Simulation summary

CaSrTi₂O₆ (Amm2, #38)
functional: rigid-ion Morse (force field)
remark: doubtful
conventional cell volume: 234.3 Å³
number of formula units Z: 2

PbBeGeO₄ (I-4, #82)
functional: r2SCAN
conventional cell volume (14 atoms): 190.4 Å³
volume per atom: 13.60 Å³

V4TaC5 (I4/m)
functional: PET-OMat-S (machine-learned potential)
conventional cell volume (Z = 2): 190.5 Å³

Y₂Ga₂GeSi (Amm2, #38)
functional: r2SCAN
conventional cell volume: 240.6 Å³
number of formula units Z: 2
volume per atom: 20.05 Å³